DFT results

compound	symmetry	method	cell volume [Å³]	number of formula units Z
W2MoSi2	P4/mbm	HSE06	141.5	2